Simulation summary

Within r²SCAN, the inner-shell 2p electrons of Si atoms in ordered TiGe0.75Si0.25 (P21/m, monoclinic) (reference: silicon, in space group 227) is found to have a binding energy from the Fermi level of 98.80 eV, a binding energy shift of 0.01 eV, an initial state part of the shift of 0.29 eV and a screening part of the shift of -0.28 eV. The inner-shell 1s electrons of B atoms in Ni20Sn3B6 (Fm-3m, cubic) (reference: ZrB2, in space group 191) was studied in r²SCAN, where its binding energy from the Fermi level equals 187.78 eV, its binding energy shift equals -0.12 eV, its initial state part of the shift equals 0.24 eV and its screening part of the shift equals -0.36 eV. The La 3d5/2 core level of La3Ta2N6 (I4/mmm) was studied in HSE, where its binding energy from the Fermi level equals 826.72 eV. The inner-shell 2p electrons of Al atoms in PdAl2 (Fm-3m, cubic) (reference: aluminium, in space group 225) was studied in r²SCAN, where its binding energy from the Fermi level equals 72.38 eV, its binding energy shift equals -0.32 eV, its initial state part of the shift equals -0.39 eV and its screening part of the shift equals 0.07 eV. Within r²SCAN, the inner-shell 4f electrons of Au atoms in YAu2 (I4/mmm, tetragonal) (reference: gold, in space group 225) is found to have a binding energy from the Fermi level of 84.68 eV, a binding energy shift of 0.68 eV, an initial state part of the shift of 0.57 eV and a screening part of the shift of 0.11 eV. The inner-shell 4f electrons of Bi atoms in lanthanum monobismuthide (Fm-3m, cubic) (reference: bismuth, in space group 166) was studied in r²SCAN, where its binding energy from the Fermi level equals 156.05 eV, its binding energy shift equals -0.95 eV, its initial state part of the shift equals -1.15 eV and its screening part of the shift equals 0.20 eV. The inner-shell 4f electrons of Pt atoms in L12 MnPt3 (Pm-3m, cubic) (reference: platinum, in space group 225) was studied in r²SCAN, where its binding energy from the Fermi level equals 71.34 eV, its binding energy shift equals 0.27 eV, its initial state part of the shift equals -0.05 eV and its screening part of the shift equals 0.33 eV. Within r²SCAN, the O 1s core level of Ti6O (P-31m) (reference: IrO2, in space group 136) is found to have a binding energy from the Fermi level of 531.80 eV, a binding energy shift of 1.80 eV, an initial state part of the shift of 1.20 eV and a screening part of the shift of 0.59 eV. Within HSE, the inner-shell 3d5/2 electrons of Nb atoms in Nb3Al2C (P4132, cubic) is found to have a binding energy from the Fermi level of 202.01 eV. Within r²SCAN, the In 3d core level of Pt2In3 (P-3m1) (reference: indium, in space group 139) is found to have a binding energy from the Fermi level of 444.11 eV, a binding energy shift of 0.21 eV, an initial state part of the shift of 0.01 eV and a screening part of the shift of 0.20 eV. The inner-shell 4f electrons of Ta atoms in tetragonal tungsten bronze Ba3Ta5O15 (reference: tantalum, in space group 229) was studied in r²SCAN, where its binding energy from the Fermi level equals 25.21 eV, its binding energy shift equals 3.61 eV, its initial state part of the shift equals 3.44 eV and its screening part of the shift equals 0.18 eV.